{"formula": "BiB₃S₆", "sg": "P1, no. 1", "xc": "r2SCAN meta-GGA", "bulk modulus divided by modulus of rigidity": 1.37, "longitudinal elastic wave velocity (v_l) [km s⁻¹]": 4.68, "sound velocity v_T (shear mode) [km s⁻¹]": 2.85, "average sound velocity [km s⁻¹]": 3.15, "T_D [K]": 361, "κ_ph,min [W/m-K]": 0.86}
{"formula": "Y₂ScN₃", "sg": "P3̄m1, no. 164", "case": "evaluated at temperature T = 300 K", "xc": "r2SCAN meta-GGA", "lattice thermal conductivity along the a axis [W/m-K]": 12, "phonon thermal conductivity along b [W/m-K]": 12, "κ_lat (c axis) [W/m-K]": 11}
{"formula": "BaCaHf2O6", "sg": "P4/mmm", "xc": "r2SCAN meta-GGA", "calculated direct band gap [eV]": 4.288}
{"formula": "C₁₂H₂₀ClN₅", "sg": "P1̄, no. 2", "xc": "r²SCAN+rVV10", "E above hull [meV per atom]": 157, "cohesive energy [eV atom⁻¹]": 4.47, "ρ_calc [g/cm³]": 1.39}
{"formula": "Na₂DyReO₆", "sg": "P2₁/c, no. 14", "xc": "PBE0", "remark": "4f levels left out", "calculated minimum direct band gap [eV]": 3.98}
{"formula": "monoclinic Rb₂KYF₆", "case": "neutral fluorine vacancy (site 2 of 3), 40-atom host supercell", "xc": "vdW-DF2", "total magnetic moment per cell [Bohr magnetons]": 1, "maximum spin magnetic moment on a single atom [Bohr magnetons]": 0.295}
{"formula": "Hf2CN4", "sg": "P-3m1", "xc": "HSE06 hybrid DFT", "calculated band gap E_g [eV]": 3.5}
{"formula": "Rh₃Ir₅", "sg": "P4/mmm, no. 123", "xc": "r2SCAN meta-GGA", "modulus of rigidity [GPa]": 209, "modulus of elasticity [GPa]": 521, "Poisson ratio (ν)": 0.25, "ρ_calc [g/cm³]": 18.8, "bulk modulus (K) [GPa]": 341, "universal anisotropy factor A_U": 0.18}